First-principles data

When CsAmTe2 (space group R-3m, no. 166) is calculated with r²SCAN+rVV10, the magnetization is 0.43 T and the spin polarization at the Fermi level is 100 %. We ran r²SCAN on MnAu6Ge (space group I4/mmm, no. 139) and found that its magnetization is 0.36 T and its spin polarization at the Fermi level is -13 %. We ran r²SCAN on MnGaSe3 (space group Pnma, no. 62) and found that its magnetization is 0.38 T and its spin polarization at the Fermi level is 100 %. We ran r²SCAN on Sc4CuGa (space group Cm, no. 8) and found that its magnetization is 0.19 T and its spin polarization at the Fermi level is 24 %. We ran r²SCAN on Ti3RuSe6 (space group R-3, no. 148) and found that its magnetization is 0.049 T and its spin polarization at the Fermi level is 9 %. When K2NaCu2Cl6 (space group C2/m, no. 12) is calculated with r²SCAN+U+rVV10, the magnetization is 0.041 T and the spin polarization at the Fermi level is -100 %. We ran r²SCAN on Ti3Nb2Mn (space group P21/m, no. 11) and found that its magnetization is 0.040 T and its spin polarization at the Fermi level is 30 %. When Rb2PuCl5 (space group Pnma, no. 62) is calculated with r²SCAN+U, the magnetization is 0.24 T. When Co14RhIr (space group P4/mmm, no. 123) is calculated with r²SCAN, the magnetization is 1.82 T and the spin polarization at the Fermi level is -57 %. We ran r²SCAN+rVV10 on Cs4Ca3PuCl12 (space group Im-3m, no. 229) and found that its magnetization is 0.11 T. We ran r²SCAN on Y3CoGa3Sn2 (space group P-62m, no. 189) and found that its magnetization is 0.038 T and its spin polarization at the Fermi level is 46 %. We ran r²SCAN on Rb5IrO6 (space group C2/m, no. 12) and found that its magnetization is 0.10 T and its spin polarization at the Fermi level is 100 %.